Compound  Symmetry  System  Functional  Remark  Result
LiPbAs  R-3m  -  r2SCAN+rVV10  -  E_form -0.45 eV per atom
cubic BaF2(110) grown on orthorhombic La3TaO7(001)  -  -  r2SCAN+rVV10  -  shortest film–substrate distance 2.04 Å
Ba2YS3  C2/m  -  r2SCAN+rVV10  -  second-order elastic constant C46 18.8 GPa
BaLu2O4  Fd-3m  for T = 600 K  r2SCAN meta-GGA  -  cubic anharmonic force as a percentage of the harmonic force at classical thermal displacements 22; percentage contribution of four-phonon processes to the scattering of heat-carrying phonons 6; Wigner coherence term as a percentage of total κL 14
Na2H2P2O6·6H2O  C2/c  -  r2SCAN+rVV10 and r2SCAN  -  band center of the strongest IR absorption 2676 1/cm; band strength A of the most intense IR absorption 7080 km/mol; total IR intensity 30452 km/mol; highest polar LO phonon frequency 3645 1/cm
ErZnAsO  P4/nmm  holes  HSE06 hybrid DFT  -  absolute Seebeck coefficient S(T = 600 K) at doping level N = 1e+18 cm⁻³ 685 μV/K; absolute Seebeck coefficient S(T = 600 K) at doping level N = 1e+19 cm⁻³ 487 μV/K; absolute Seebeck coefficient S(T = 600 K) at doping level N = 1e+20 cm⁻³ 290 μV/K; absolute Seebeck coefficient S(T = 600 K) at doping level N = 1e+21 cm⁻³ 106 μV/K
BaLaAuTeS2  Cmcm  -  r2SCAN+rVV10  -  me*[100] 0.52 m0; electron effective mass along c 1.1 m0; b-axis electron effective mass 1.6 m0
NaCdPO4  I-4  -  DFT (PBEsol)  without LO-TO splitting  highest phonon wavenumber at q = 0 (without LO–TO splitting) 993 1/cm